Simulation summary

BaSrIrGa (R3m) / PET-OMAD-S (machine-learned potential) / unit-cell volume (hexagonal axes): 412.3 Å³ / number of atoms in the cell: 12
Y2Pt2Sn (Immm) / PBEsol / unit-cell volume (10 atoms): 214.0 Å³
NbCo2 (C2/m) / r2SCAN+rVV10 / unit-cell volume: 158.0 Å³ / number of atoms in the cell: 12 / volume per atom: 13.17 Å³
Nb8Mn (I4/mmm) / MACE-MPA-0 (machine-learned potential) / unit-cell volume: 313.5 Å³ / number of atoms in the cell: 18 / volume per atom: 17.41 Å³
PbAs2O6 (P-31m) / PBE / unit-cell volume: 122.6 Å³ / number of formula units Z: 1
RbNbO3 (P4mm) / r2SCAN+rVV10 / unit-cell volume: 68.00 Å³ / number of formula units Z: 1 / volume per atom: 13.60 Å³
Ag2Pt5 (I4/mmm) / r2SCAN / unit-cell volume (Z = 2): 220.7 Å³
Ag3Zr2F14 (C2/m) / PBE / unit-cell volume: 605.7 Å³ / number of formula units Z: 2 / volume per atom: 15.94 Å³